AMSET without the carriers' screening of phonons (r2SCAN's bands fitted to HSE06's, with spin-orbit coupling) predicts that Mg3ZnTe4 [I-42m] (temperature: 900, bands: hse06, carriers: holes, doping: 19) has an AMSET hole drift mobility at T = 900 K of 7 cm² V⁻¹ s⁻¹, a μh (AMSET, 900 K, second-best axis) of 7 cm² V⁻¹ s⁻¹, a ratio of POP to total scattering rate for holes in the pristine crystal at T = 900 K of 92 %, a Fröhlich scattering rate for holes in the pristine material at 900 K of 259.6 per ps, a hole mobility at p = 10¹⁹ cm⁻³ and 900 K (AMSET) of 6 cm² V⁻¹ s⁻¹ and an AMSET electrical conductivity at 900 K for a hole concentration of 10¹⁹ cm⁻³ of 10 S/cm. AMSET without the carriers' screening of phonons (r2SCAN's bands fitted to HSE06's, with spin-orbit coupling) gives La3Au3BiSb3 [R3c] (temperature: 900, bands: hse06, carriers: holes, doping: 19) an AMSET hole drift mobility at T = 900 K of 20 cm² V⁻¹ s⁻¹, a μh (AMSET, 900 K, second-best axis) of 20 cm² V⁻¹ s⁻¹, a ratio of POP to total scattering rate for holes in the pristine crystal at T = 900 K of 95 %, a Fröhlich scattering rate for holes in the pristine material at 900 K of 56.7 per ps, a hole mobility at p = 10¹⁹ cm⁻³ and 900 K (AMSET) of 18 cm² V⁻¹ s⁻¹ and an AMSET electrical conductivity at 900 K for a hole concentration of 10¹⁹ cm⁻³ of 38 S/cm. AMSET without the carriers' screening of phonons (r2SCAN's bands fitted to HSE06's, with spin-orbit coupling) predicts that half-Heusler BiCoZr has an AMSET hole drift mobility at T = 900 K of 16 cm² V⁻¹ s⁻¹, a p-type PF_max (AMSET, 900 K) of 58.4 μW/(cm K²), a S (AMSET, p = 10¹⁹ cm⁻³, T = 900 K) of 535 μV K⁻¹, a maximum p-type thermoelectric figure of merit at 900 K (assumed κL) of 1.76, a μh (AMSET, 900 K, second-best axis) of 16 cm² V⁻¹ s⁻¹ and a Fröhlich scattering rate for holes in the pristine material at 900 K of 96.9 per ps.